Within PBE, K2 O6 W1 Zr1 (P4/mmm) is found to have a unit cell volume of 135.2 Å³ and a number of atoms in the cell of 10.
Ag1 As2 Cs2 K3 (R-3m) was studied in r2SCAN+rVV10, where its unit cell volume (hexagonal axes, Z = 3) equals 826.3 Å³.
Mg1 S4 Zn3 (Cmmm) was studied in HSE06, where its conventional cell volume equals 266.2 Å³ and its number of atoms in the cell equals 16.
K1 Nb1 S3 (R3m) was studied in r2SCAN, where its unit-cell volume (hexagonal axes, Z = 3) equals 358.5 Å³ and its volume per atom equals 23.90 Å³.
filled skutterudite EuOs4Sb12 was studied in HSE06, where its volume of the conventional unit cell equals 808.2 Å³, its number of atoms in the cell equals 34 and its volume per atom equals 23.77 Å³.
Ga2AlAs3 (I-4m2) was studied in PBEsol+D3(BJ), where its unit cell volume equals 268.6 Å³ and its number of atoms in the cell equals 12.
Be2 Cd2 Te5 Zn1 (R3m) was studied in PBEsol, where its volume of the unit cell (hexagonal axes, Z = 3) equals 837.7 Å³.
CaBeSe2 (I-42d) was studied in LDA, where its unit cell volume equals 326.7 Å³ and its number of formula units Z equals 4.
Within HSEsol, Ca1 Ge1 Ru2 Si1 Sr1 (P4mm) is found to have a volume of the conventional unit cell of 126.7 Å³ and a number of formula units Z of 1.
Within rVV10, C14H18Ag2Cl4N2 (C2/m) is found to have a unit cell volume (Z = 2) of 887.5 Å³.
Within SevenNet-0 (machine-learned potential), CaIrSi3 (I4mm) is found to have a unit-cell volume (Z = 2) of 176.1 Å³ and a volume per atom of 17.61 Å³.
Within PBEsol, Y6Pt3Al2Ga (C2) is found to have a cell volume of 538.5 Å³ and a number of atoms in the cell of 24.
Within HSE06, As2 Ga4 N1 P1 (R3m) is found to have a unit cell volume (hexagonal axes) of 462.5 Å³ and a number of atoms in the cell of 24.
Within PBEsol, Ag3 P1 Se4 (Pmn21) is found to have a cell volume (16 atoms) of 372.4 Å³ and a volume per atom of 23.28 Å³.
Within r2SCAN+rVV10, K4TlBr5 (Immm) is found to have a unit cell volume (Z = 2) of 703.8 Å³ and a volume per atom of 35.19 Å³.
NaInCl4 (R-3m) was studied in PBEsol, where its unit cell volume (hexagonal axes, 18 atoms) equals 425.6 Å³.
Mo2 Si6 W1 (C222) was studied in r2SCAN, where its cell volume V (Z = 2) equals 239.9 Å³ and its volume per atom equals 13.33 Å³.
PbAl2ZrO6 (P4/mmm) was studied in PET-OMat-S+D3(BJ) (machine-learned potential), where its unit cell volume equals 102.3 Å³, its number of atoms in the cell equals 10 and its volume per atom equals 10.23 Å³.
Co2 Pd3 (R-3m) was studied in r2SCAN, where its unit cell volume (hexagonal axes) equals 202.3 Å³ and its number of formula units Z equals 3.
Cd1 Cu2 Ge1 Se3 Te1 (Cm) was studied in r2SCAN-L, where its cell volume V (16 atoms) equals 395.9 Å³.
luzonite-type In3GaAs4 (P-43m) was studied in PBEsol, where its volume of the unit cell equals 214.5 Å³ and its number of formula units Z equals 1.
Within RPBE, Mn3 O8 Ta2 (I41/a) is found to have a unit-cell volume of 1334 Å³, a number of atoms in the cell of 104 and a volume per atom of 12.83 Å³.
Ga3 O4 (Fd-3m) was studied in r2SCAN, where its cell volume V (56 atoms) equals 611.3 Å³.
Within r2SCAN+D3(BJ), Ga3 N4 Y1 (I-42m) is found to have a unit-cell volume of 203.8 Å³ and a number of formula units Z of 2.